Calculated properties

AlMg6Ca (Amm2, orthorhombic) | r²SCAN | nearest-neighbour bond length d(Mg–Al) 2.97 Å | first-neighbor distance r(Mg–Mg) 3.02 Å | nearest-neighbour bond length d(Ca–Al) 3.20 Å
K2CdSe2O6 (R-3m, rhombohedral) | r²SCAN | nearest-neighbour bond length d(Se–O) 1.70 Å | nearest-neighbour bond length d(Cd–O) 2.32 Å | nearest-neighbour bond length d(K–O) 2.80 Å